First-principles data

rev-vdW-DF2 gives As2 Ge3 Te3 (R3m) a cell volume (hexagonal axes, 24 atoms) of 624.2 Å³.
rVV10 predicts that GeSbSe3 (R-3) has a cell volume (hexagonal axes, 30 atoms) of 830.0 Å³.
DFT-PBEsol predicts that Co1 Ni1 Si4 (Pmmn) has a cell volume (Z = 2) of 151.8 Å³.
r²SCAN+D3 gives As2 U1 (P4/nmm) a cell volume (6 atoms) of 128.7 Å³.
DFT-PBE predicts that TiAl3-type TaGa3 has a cell volume of 129.3 Å³ and a number of formula units Z of 2.
r²SCAN+rVV10 predicts that B1 N1 (P-6m2) has a cell volume (4 atoms) of 34.96 Å³.
r²SCAN+rVV10 predicts that InSbO3 (R3m) has a cell volume (hexagonal axes) of 232.9 Å³, a number of formula units Z of 3 and a volume per atom of 15.53 Å³.
AM05 predicts that B2 Ga2 N1 Sr1 (I4/mmm) has a cell volume (Z = 2) of 159.3 Å³.